- cubic Mo3Sb7 (Im-3m, cubic): PBE0 spin moment of Mo 0.00 μB